First-principles data

Calculations on LiBiGe2O6 (space group C2/c) with r²SCAN yield a mean Bader basin volume (Li) of 3.4 Å³, a mean Bader basin volume (Bi) of 18.1 Å³, a mean Bader basin volume (Ge) of 8.0 Å³ and a mean Bader basin volume (O) of 16.6 Å³.
With r²SCAN, we obtain for Mg12In5Bi2 (space group C2/m) a mean Bader basin volume (Mg) of 10.9 Å³, a mean Bader basin volume (In) of 46.1 Å³ and a mean Bader basin volume (Bi) of 51.0 Å³.
Calculations on Sc6ZnIn5 (space group Cmmm) with r²SCAN yield a mean Bader basin volume (Sc) of 13.6 Å³, a mean Bader basin volume (Zn) of 24.9 Å³ and a mean Bader basin volume (In) of 30.7 Å³.
With r²SCAN, we obtain for RbGa(SeO4)2 (space group P-3) a mean Bader basin volume (Rb) of 27.2 Å³, a mean Bader basin volume (Ga) of 6.8 Å³, a mean Bader basin volume (Se) of 8.3 Å³ and a mean Bader basin volume (O) of 15.8 Å³.